DFT results

chalcopyrite BeGeP2
functional: HSE06, with r2SCAN's spin-orbit correction
computed band gap in the cell: 1.59 eV

Ge1 Pb1 S8 Sn6 (Pm)
functional: HSE06, with r2SCAN's spin-orbit correction
computed band gap in the cell: 1.13 eV